[r2SCAN + spin-orbit coupling] tetragonal ordered Hf0.75Zr0.25O2 (No. 121), p-type carriers: highest power factor over relaxation time (300 K) = 53 ×10¹⁰ W/(m K² s), highest power factor over relaxation time (600 K) = 86 ×10¹⁰ W/(m K² s), highest power factor over relaxation time (900 K) = 100 ×10¹⁰ W/(m K² s)
[HSE06 + spin-orbit coupling] trigonal IrSF (No. 156), p-type carriers: highest power factor over relaxation time (300 K) = 5.0 ×10¹⁰ W/(m K² s), highest power factor over relaxation time (600 K) = 13 ×10¹⁰ W/(m K² s), highest power factor over relaxation time (900 K) = 24 ×10¹⁰ W/(m K² s)
[r2SCAN + spin-orbit coupling] rhombohedral LaMg3Bi3 (No. 148), free carriers (electrons) (remark: The undoped crystal's own electrons and holes change the coefficient by 10 μV/K or more up to 10¹⁹ per cm³ at 600 K and up to 10¹⁹ at 900 K, and the second set's often at heavier doping and lower temperature too. Those values, of which some even have their sign reversed, hang on the gap, and on giving electrons and holes the same relaxation time. r2SCAN usually makes a gap too narrow. HSE06 gives these bands a gap of 0.48 eV): highest power factor over relaxation time (300 K) = 27 ×10¹⁰ W/(m K² s), highest power factor over relaxation time (600 K) = 41 ×10¹⁰ W/(m K² s), highest power factor over relaxation time (900 K) = 52 ×10¹⁰ W/(m K² s)
[r2SCAN + spin-orbit coupling] orthorhombic BaGa2Se2S2 (No. 66), p-type carriers: highest power factor over relaxation time (300 K) = 7.2 ×10¹⁰ W/(m K² s), highest power factor over relaxation time (600 K) = 16 ×10¹⁰ W/(m K² s), highest power factor over relaxation time (900 K) = 24 ×10¹⁰ W/(m K² s)
[HSE06 + spin-orbit coupling] K2Hg3Ge2S8 (C2), holes: highest power factor over relaxation time (300 K) = 3.4 ×10¹⁰ W/(m K² s), highest power factor over relaxation time (600 K) = 8.4 ×10¹⁰ W/(m K² s), highest power factor over relaxation time (900 K) = 13 ×10¹⁰ W/(m K² s)
[r2SCAN + spin-orbit coupling] hexagonal MoN2 (No. 194), p-type carriers (remark: The undoped crystal's own electrons and holes change the coefficient by 10 μV/K or more up to 10¹⁸ per cm³ at 900 K, and the second set's often at heavier doping and lower temperature too. Those values hang on the gap, and on giving electrons and holes the same relaxation time. r2SCAN usually makes a gap too narrow. HSE06 gives these bands a gap of 1.50 eV): highest power factor over relaxation time (with a coefficient of at least 100 microvolt per K, 300 K) = 9.6 ×10¹⁰ W/(m K² s)
[HSE06 + spin-orbit coupling] BaGe6N8 (Imm2), holes: highest power factor over relaxation time (300 K) = 19 ×10¹⁰ W/(m K² s), highest power factor over relaxation time (600 K) = 31 ×10¹⁰ W/(m K² s), highest power factor over relaxation time (900 K) = 36 ×10¹⁰ W/(m K² s)
[r2SCAN + spin-orbit coupling] trigonal Sr2CaBi2 (No. 164), free carriers (electrons) (remark: The undoped crystal's own electrons and holes change the coefficient by 10 μV/K or more up to 10¹⁸ per cm³ at 600 K and up to 10¹⁹ at 900 K, and the second set's often at heavier doping and lower temperature too. Those values hang on the gap, and on giving electrons and holes the same relaxation time. r2SCAN usually makes a gap too narrow. HSE06 gives these bands a gap of 0.32 eV): highest power factor over relaxation time (with a coefficient of at least 100 microvolt per K, 300 K) = 4.6 ×10¹⁰ W/(m K² s)
[r2SCAN + spin-orbit coupling] MgCd2Te3 (Cc), holes: highest power factor over relaxation time (300 K) = 6.6 ×10¹⁰ W/(m K² s), highest power factor over relaxation time (600 K) = 19 ×10¹⁰ W/(m K² s), highest power factor over relaxation time (900 K) = 31 ×10¹⁰ W/(m K² s)
[HSE06 + spin-orbit coupling] tetragonal Pd3PtS4 (No. 84), free carriers (electrons): highest power factor over relaxation time (300 K) = 8.9 ×10¹⁰ W/(m K² s), highest power factor over relaxation time (600 K) = 25 ×10¹⁰ W/(m K² s), highest power factor over relaxation time (900 K) = 41 ×10¹⁰ W/(m K² s)
[HSE06 + spin-orbit coupling] orthorhombic Ag3PTe4 (No. 31), p-type carriers: highest power factor over relaxation time (600 K) = 16 ×10¹⁰ W/(m K² s), highest power factor over relaxation time (900 K) = 24 ×10¹⁰ W/(m K² s)
[r2SCAN + spin-orbit coupling] orthorhombic Y3AsO7 (No. 63), free carriers (electrons): highest power factor over relaxation time (300 K) = 3.4 ×10¹⁰ W/(m K² s), highest power factor over relaxation time (600 K) = 9.3 ×10¹⁰ W/(m K² s), highest power factor over relaxation time (900 K) = 17 ×10¹⁰ W/(m K² s)
[HSE06 + spin-orbit coupling] monoclinic C4H6N11NaO2 (No. 15), free carriers (electrons): highest power factor over relaxation time (300 K) = 12 ×10¹⁰ W/(m K² s), highest power factor over relaxation time (600 K) = 16 ×10¹⁰ W/(m K² s), highest power factor over relaxation time (900 K) = 15 ×10¹⁰ W/(m K² s)
[HSE06 + spin-orbit coupling] tetragonal LaCuOTe (No. 129), p-type carriers: highest power factor over relaxation time (300 K) = 4.2 ×10¹⁰ W/(m K² s), highest power factor over relaxation time (600 K) = 13 ×10¹⁰ W/(m K² s), highest power factor over relaxation time (900 K) = 25 ×10¹⁰ W/(m K² s)
[r2SCAN+U + spin-orbit coupling] Zn2Mo3O8 (P63mc), holes (remark: The holes are so heavy that they may hop rather than move in bands, which the calculation assumes): highest power factor over relaxation time (300 K) = 7.0 ×10¹⁰ W/(m K² s), highest power factor over relaxation time (600 K) = 7.6 ×10¹⁰ W/(m K² s), highest power factor over relaxation time (900 K) = 7.4 ×10¹⁰ W/(m K² s)
[HSE06 + spin-orbit coupling] monoclinic Ba2MgGa2P4 (No. 12), p-type carriers: highest power factor over relaxation time (300 K) = 23 ×10¹⁰ W/(m K² s), highest power factor over relaxation time (600 K) = 46 ×10¹⁰ W/(m K² s), highest power factor over relaxation time (900 K) = 65 ×10¹⁰ W/(m K² s)
[HSE06] NdZnSbO (P4/nmm), electrons: highest power factor over relaxation time (300 K) = 6.5 ×10¹⁰ W/(m K² s), highest power factor over relaxation time (600 K) = 26 ×10¹⁰ W/(m K² s), highest power factor over relaxation time (900 K) = 56 ×10¹⁰ W/(m K² s)
[HSE06 + spin-orbit coupling] cubic BaSrZrSnO6 (No. 216), free carriers (electrons): highest power factor over relaxation time (600 K) = 49 ×10¹⁰ W/(m K² s), highest power factor over relaxation time (900 K) = 83 ×10¹⁰ W/(m K² s)
[HSE06 + spin-orbit coupling] tetragonal BaSnF4, free carriers (electrons): highest power factor over relaxation time (300 K) = 12 ×10¹⁰ W/(m K² s), highest power factor over relaxation time (600 K) = 24 ×10¹⁰ W/(m K² s), highest power factor over relaxation time (900 K) = 35 ×10¹⁰ W/(m K² s)
[r2SCAN + spin-orbit coupling] monoclinic ZnGe(PO4)2 (No. 12), p-type carriers: highest power factor over relaxation time (300 K) = 5.8 ×10¹⁰ W/(m K² s), highest power factor over relaxation time (600 K) = 14 ×10¹⁰ W/(m K² s), highest power factor over relaxation time (900 K) = 21 ×10¹⁰ W/(m K² s)
[r2SCAN + spin-orbit coupling] monoclinic Sr2ZnPN (No. 11), p-type carriers: highest power factor over relaxation time (300 K) = 9.3 ×10¹⁰ W/(m K² s), highest power factor over relaxation time (600 K) = 22 ×10¹⁰ W/(m K² s), highest power factor over relaxation time (900 K) = 30 ×10¹⁰ W/(m K² s)
[HSE06 + spin-orbit coupling] orthorhombic Sr4MgSi2N6 (No. 70), free carriers (electrons): highest power factor over relaxation time (with a coefficient of at least 100 microvolt per K, 300 K) = 2.5 ×10¹⁰ W/(m K² s), highest power factor over relaxation time (with a coefficient of at least 100 microvolt per K, 600 K) = 6.9 ×10¹⁰ W/(m K² s), highest power factor over relaxation time (with a coefficient of at least 100 microvolt per K, 900 K) = 15 ×10¹⁰ W/(m K² s)
[r2SCAN + spin-orbit coupling] rock-salt NaH, free carriers (electrons): highest power factor over relaxation time (300 K) = 17 ×10¹⁰ W/(m K² s), highest power factor over relaxation time (600 K) = 46 ×10¹⁰ W/(m K² s), highest power factor over relaxation time (900 K) = 84 ×10¹⁰ W/(m K² s)
[HSE06 + spin-orbit coupling] rhombohedral Ba3(AsO4)2 (No. 166), free carriers (electrons): highest power factor over relaxation time (300 K) = 2.6 ×10¹⁰ W/(m K² s), highest power factor over relaxation time (600 K) = 7.3 ×10¹⁰ W/(m K² s), highest power factor over relaxation time (900 K) = 13 ×10¹⁰ W/(m K² s)
[r2SCAN + spin-orbit coupling] Ca2BN2Cl (Pnma), electrons: highest power factor over relaxation time (with a coefficient of at least 100 microvolt per K, 300 K) = 2.8 ×10¹⁰ W/(m K² s), highest power factor over relaxation time (with a coefficient of at least 100 microvolt per K, 600 K) = 8.5 ×10¹⁰ W/(m K² s)
[HSE06 + spin-orbit coupling] rhombohedral HfS2 (No. 166), p-type carriers: highest power factor over relaxation time (300 K) = 14 ×10¹⁰ W/(m K² s), highest power factor over relaxation time (600 K) = 32 ×10¹⁰ W/(m K² s), highest power factor over relaxation time (900 K) = 52 ×10¹⁰ W/(m K² s)
[r2SCAN + spin-orbit coupling] rhombohedral Ba2PrSbO6 (No. 148), free carriers (electrons): highest power factor over relaxation time (300 K) = 11 ×10¹⁰ W/(m K² s), highest power factor over relaxation time (600 K) = 30 ×10¹⁰ W/(m K² s), highest power factor over relaxation time (900 K) = 50 ×10¹⁰ W/(m K² s)
[r2SCAN + spin-orbit coupling] hexagonal Mg2PtSi (No. 194), p-type carriers (remark: The undoped crystal's own electrons and holes change the coefficient by 10 μV/K or more up to 10²¹ per cm³ at 300 K, up to 10²¹ at 600 K and up to 10²¹ at 900 K, and the second set's often at heavier doping and lower temperature too. Those values hang on the overlap, and on giving electrons and holes the same relaxation time): highest power factor over relaxation time (600 K) = 0.30 ×10¹⁰ W/(m K² s)
[r2SCAN + spin-orbit coupling] tetragonal ordered CuIn0.5Ga0.5Te2 (No. 121), free carriers (electrons) (remark: The undoped crystal's own electrons and holes change the coefficient by 10 μV/K or more up to 10¹⁸ per cm³ at 300 K, up to 10¹⁹ at 600 K and up to 10¹⁹ at 900 K, and the second set's often at heavier doping and lower temperature too. Those values hang on the gap, and on giving electrons and holes the same relaxation time. r2SCAN usually makes a gap too narrow. HSE06 gives these bands a gap of 0.62 eV): highest power factor over relaxation time (300 K) = 3.9 ×10¹⁰ W/(m K² s), highest power factor over relaxation time (600 K) = 11 ×10¹⁰ W/(m K² s), highest power factor over relaxation time (900 K) = 23 ×10¹⁰ W/(m K² s)
[r2SCAN + spin-orbit coupling] triclinic LaBN2 (No. 2), p-type carriers: highest power factor over relaxation time (300 K) = 11 ×10¹⁰ W/(m K² s), highest power factor over relaxation time (600 K) = 17 ×10¹⁰ W/(m K² s), highest power factor over relaxation time (900 K) = 20 ×10¹⁰ W/(m K² s)
[HSE06 + spin-orbit coupling] orthorhombic YScO3 (No. 74), p-type carriers: highest power factor over relaxation time (300 K) = 5.0 ×10¹⁰ W/(m K² s), highest power factor over relaxation time (600 K) = 13 ×10¹⁰ W/(m K² s), highest power factor over relaxation time (900 K) = 24 ×10¹⁰ W/(m K² s)
[r2SCAN + spin-orbit coupling] orthorhombic LuAlO3 (No. 74), p-type carriers: highest power factor over relaxation time (300 K) = 16 ×10¹⁰ W/(m K² s), highest power factor over relaxation time (600 K) = 32 ×10¹⁰ W/(m K² s), highest power factor over relaxation time (900 K) = 43 ×10¹⁰ W/(m K² s)